We ran r²SCAN on the 99Ru Mössbauer spectrum of CaRu6As4 (space group P-6m2) and found that its mean isomer shift δ with respect to metallic ruthenium is -0.57 mm/s.
When the 99Ru Mössbauer effect in NiRu3As6P2 (space group P2/m) is calculated with r²SCAN, the mean isomer shift δ with respect to metallic ruthenium is -0.37 mm/s.
We ran r²SCAN on the 99Ru Mössbauer effect in ZrRu5Ga4 (space group P4/mmm) and found that its mean isomer shift δ with respect to metallic ruthenium is -0.50 mm/s.
We ran r²SCAN on the 99Ru Mössbauer effect in Y6Ru5In (space group Cmmm) and found that its mean isomer shift δ with respect to metallic ruthenium is -0.18 mm/s.
We ran r²SCAN on the 99Ru Mössbauer spectrum of Sc4Ru3Ag (space group R-3m) and found that its mean isomer shift δ with respect to metallic ruthenium is -0.13 mm/s.